- YCuMgTe₃ (space group P2₁/m, no. 11): r2SCAN+rVV10 hull distance 28 meV/atom, cohesive energy E_c 4.00 eV/atom, D_calc 5.85 g/cm3, formation energy with SOC -1.025 eV/atom